Task: estimate the r2SCAN, on the structure from r2SCAN+rVV10 result for KInTe2 (I4/mcm).
Answer: r2SCAN electronic dielectric constant ε<sub>∞</sub> 6.87

Q: What does isotropic Eliashberg theory in PBEsol give for LaZnGeO (P4/nmm)?
A: The isotropic Eliashberg T<sub>c</sub> is 1.8 K.

Q: What does the study of a defect (r2SCAN+rVV10, against HSE06's band edges) give for a H interstitial (H<sub>i</sub>) in NaMgSb (sodium magnesium antimonide) (P4/nmm)?
A: The defect formation enthalpy at mid-gap E<sub>F</sub> under the growth conditions most favourable to the defect is 1.64 eV.

Q: What does r2SCAN give for Sc2CuSi2 (C2/m)?
A: The maximum local magnetic moment is 0.14 μ_B, the μ_0M_s is 0.06 T, the Fermi-level spin polarization magnitude is 36 % and the energy by which FM order is favored over the best competing order is 4 meV per magnetic atom.

Task: estimate the r2SCAN result for LaReSi (lanthanum rhenium silicide) (P4/nmm).
Answer: ρ 8.82 g/cc, cohesive energy E<sub>c</sub> 5.82 eV per atom and total density of states (TDOS) at E<sub>F</sub> 0.835 per eV per atom

Task: estimate the LDA result for Ti<sub>2</sub>CSn MAX phase (under uniaxial strain of -2% in the [0001] direction).
Answer: near-Fermi-level density of states (DOS, window half-width ≈ 0.2 eV) 0.433 states/eV per atom, strain energy E<sub>s</sub> 4.825 meV atom⁻¹ and applied uniaxial stress (σ > 0 for tension) -5.306 GPa

Task: estimate the r2SCAN result for CrVN2 (P4/mmm).
Answer: atomic volume 8.9 Å³/atom

Q: What does PBEsol+DMFT at 600 K with a fixed double counting, paramagnetic give for Fe3Os3Ga2 (P-4m2) (double counting: fixed, kelvin: 600)?
A: The calculated paramagnetic-phase band gap from dynamical mean-field theory is 0.0 eV, the largest long-time local moment (z component, paramagnetic DMFT) is 2.4 μ_B and the highest DMFT-calculated instantaneous local moment along the quantization axis is 2.67 μ_B.

Q: What does PET-MAD-S 1.6 (machine-learned potential) give for ScAgO<sub>2</sub> (scandium silver oxide) (P6<sub>3</sub>/mmc)?
A: The isotropic average of the lattice thermal conductivity tensor at 300 K is 20.61 W/(m K), the κ<sub>lat</sub> ⊥ c at 300 K is 20.10 W/(m K), the lattice thermal conductivity parallel to c (300 K) is 21.62 W/(m K) and the mean phonon thermal conductivity κ<sub>ph</sub> at 300 K, excluding phonon-isotope scattering is 20.71 W/(m K).

Q: What does PW91 give for epsilon-Ag3Sn (Pmmn) (+2.4% biaxial strain in the (010) plane, other dimensions held)?
A: The calculated band-gap energy is 0.00 eV.
When unstrained Ag3Sn (Pmmn) is measured, the band gap is 0 eV (a metal, no gap).

Q: What does r2SCAN give for TiNiGe (P63/mmc)?
A: The atomic volume is 13.6 Å³/atom.

Task: estimate the r2SCAN+rVV10 result for ErBi<sub>2</sub>O<sub>4</sub>Cl (P4/mmm).
Answer: ρ 8.74 g/cc and E<sub>hull</sub> (compound itself excluded from the hull) -78 meV atom⁻¹